We ran r2SCAN on Ca2SiS4 [Fddd] and found that its zz component of the Ca electric-field-gradient tensor in its principal axis system is -2.45 ×10²¹ V/m², its electric field gradient asymmetry η at the calcium nucleus is 0.07, its magnitude of CQ(Ca) is 2.42 MHz, its maximum calcium nuclear quadrupole resonance (NQR) frequency is 0.518 MHz, its zz component of the Si electric-field-gradient tensor in its principal axis system is 0.94 ×10²¹ V/m² and its electric field gradient asymmetry η at the silicon nucleus is 0.41.

We ran r²SCAN+rVV10 on Au4MoTe4 [P21/m] and found that its ΔHf is 0.0 eV atom⁻¹.